Simulation summary

[PBEsol+DMFT] Nb2SnReSe8 (niobium tin rhenium selenide) [Cm], +2.25% uniaxial strain along [010], other dimensions held: Sommerfeld constant = 13.64 mJ/(mol K²)